DFT results

We ran r²SCAN+rVV10 with HSE06 band edges on I-42d MgGeAs2(001) on Pbam PbZrO3(001) and found that its Ev(film) - Ev(substrate) is 1.86 eV and its Ec(film) - Ec(substrate) is -0.16 eV.
When Fm-3m Ar (111)/P21/c ZrO2 (110) is calculated with r²SCAN+rVV10 with HSE06 band edges, the Ev(film) - Ev(substrate) is -4.48 eV and the Ec(film) - Ec(substrate) is 0.727 eV.
When Fm-3m LiBr (100)/Pbam Bi2Al4O9 (010) is calculated with r²SCAN+rVV10 with HSE06 band edges, the Ev(film) - Ev(substrate) is 0.763 eV and the Ec(film) - Ec(substrate) is 3.04 eV.
We ran r²SCAN+rVV10 with HSE06 band edges on P63/mmc SrCuAs (10-10)/Pm-3m SrTiO3 (100) and found that its Ev(film) - Ev(substrate) is 3.46 eV and its Ec(film) - Ec(substrate) is 0.650 eV.
When P4/nmm BiOBr(001) on P4/nmm BiOCl(001) is calculated with r²SCAN+rVV10 with HSE06 band edges, the Ev(film) - Ev(substrate) is 0.375 eV and the Ec(film) - Ec(substrate) is -0.194 eV.
We ran r²SCAN+rVV10 with HSE06 band edges on P63mc GaN (11-20)/F-43m GaP (100) and found that its Ev(film) - Ev(substrate) is -0.881 eV and its Ec(film) - Ec(substrate) is 0.106 eV.
We ran r²SCAN+rVV10 with HSE06 band edges on P63mc AlN (11-20)/R-3c CaCO3 (10-14) and found that its Ev(film) - Ev(substrate) is 1.08 eV and its Ec(film) - Ec(substrate) is -0.409 eV.
When Fd-3m Si (111)/P41212 TeO2 (110) is calculated with r²SCAN+rVV10 with HSE06 band edges, the Ev(film) - Ev(substrate) is 2.20 eV and the Ec(film) - Ec(substrate) is -0.81 eV.
We ran r²SCAN+rVV10 with HSE06 band edges on F-43m ZnS(110) on I-4 BAsO4(100) and found that its Ev(film) - Ev(substrate) is 3.87 eV and its Ec(film) - Ec(substrate) is 0.533 eV.
When Pnma Ca2SiO4 (100)/C2/m ZnV2O6 (001) is calculated with r²SCAN+rVV10 with HSE06 band edges, the Ev(film) - Ev(substrate) is 0.18 eV and the Ec(film) - Ec(substrate) is 2.52 eV.
When Fd-3m ZnAl2O4 (110)/F-43m InP (110) is calculated with r²SCAN+rVV10 with HSE06 band edges, the Ev(film) - Ev(substrate) is -2.98 eV and the Ec(film) - Ec(substrate) is 1.67 eV.
We ran r²SCAN+rVV10 on P-4m2 InGaSb2(100) [zincblende (110)] on I-42d AgAlTe2(110), fit 4 (remark: this method missed its lab check) and found that its Ev(film) - Ev(substrate) is 0.79 eV and its Ec(film) - Ec(substrate) is -0.93 eV.
We ran r²SCAN+rVV10 with HSE06 band edges on Fm-3m RbH (110)/R-3m Bi2Te2S (0001) and found that its Ev(film) - Ev(substrate) is 0.329 eV and its Ec(film) - Ec(substrate) is 4.00 eV.
When R-3 ZnSnF6(01-12) on Fm-3m K2Pt(110) is calculated with r²SCAN+rVV10 with HSE06 band edges, the Ev(film) - Ev(substrate) is -6.18 eV and the Ec(film) - Ec(substrate) is -1.68 eV.
When Pnma NaMgF3(010) on I41/a SrMoO4(001) is calculated with r²SCAN+rVV10 with HSE06 band edges, the Ev(film) - Ev(substrate) is -1.17 eV and the Ec(film) - Ec(substrate) is 3.26 eV.
When Cmcm BaZnOS (010)/P4/nmm PrOCl (001) is calculated with r²SCAN+rVV10 with HSE06 band edges (remark: 4f levels left out), the Ev(film) - Ev(substrate) is 1.79 eV and the Ec(film) - Ec(substrate) is -0.726 eV.
We ran r²SCAN+rVV10 with HSE06 band edges on Fm-3m RbBr (100)/P41212 TeO2 (100) and found that its Ev(film) - Ev(substrate) is 0.356 eV and its Ec(film) - Ec(substrate) is 1.59 eV.
We ran r²SCAN+rVV10 with HSE06 band edges on Fddd InOF(101) on Pnma SrH2(011) and found that its Ev(film) - Ev(substrate) is -1.46 eV and its Ec(film) - Ec(substrate) is -2.53 eV.
We ran r²SCAN+rVV10 with HSE06 band edges on Cmcm MgTi2O5(110) on Fm-3m SrSe(100) and found that its Ev(film) - Ev(substrate) is -2.44 eV and its Ec(film) - Ec(substrate) is -0.931 eV.
We ran r²SCAN+rVV10 with HSE06 band edges on R-3m SrZrN2(10-14) on F-43m GaAs(110) and found that its Ev(film) - Ev(substrate) is 0.223 eV and its Ec(film) - Ec(substrate) is 0.0643 eV.
We ran r²SCAN+rVV10 with HSE06 band edges on F-43m SiGe (110)/P21/c NdS2 (100) (remark: 4f levels left out) and found that its Ev(film) - Ev(substrate) is 0.93 eV and its Ec(film) - Ec(substrate) is 0.92 eV.
We ran r²SCAN+rVV10 with HSE06 band edges on I41/amd TiO2(101) on P-3m1 Pr2O3(0001) (remark: 4f levels left out) and found that its Ev(film) - Ev(substrate) is -0.62 eV and its Ec(film) - Ec(substrate) is -2.23 eV.
We ran r²SCAN+rVV10 with HSE06 band edges on P42/nmc ZrO2 (001)/Pnma LaBO3 (101) and found that its Ev(film) - Ev(substrate) is -0.778 eV and its Ec(film) - Ec(substrate) is -1.82 eV.
When P-4m2 AlInAs2(100) [zincblende (110)] on I-42d ZnSnP2(110) is calculated with r²SCAN+rVV10 with HSE06 band edges (remark: not checked against measurements), the Ev(film) - Ev(substrate) is 0.25 eV and the Ec(film) - Ec(substrate) is -0.06 eV.